DFT results

formula  symmetry  theory  isochoric heat capacity C_V at T = 50 K [J/(mol K)]  isochoric heat capacity C_V at T = 100 K [J/(mol K)]  isochoric heat capacity C_V at T = 200 K [J/(mol K)]  isochoric heat capacity C_V at T = 298 K [J/(mol K)]  isochoric heat capacity C_V at T = 600 K [J/(mol K)]  isochoric heat capacity C_V at T = 1000 K [J/(mol K)]
AlGeO₅Y  No. 55  r2SCAN meta-GGA  10.4  42.4  103.2  140.0  180.8  192.0
O₄RhScZn  No. 74  r2SCAN meta-GGA  15.4  47.6  101.5  131.6  161.7  170.1
C12H12CdCl2N2O2  P-1  r2SCAN+rVV10  71  146  226  298  487  611
Y(SeO3)F  P21/m  r2SCAN meta-GGA  30.0  63.0  99.0  118.2  139.2  145.8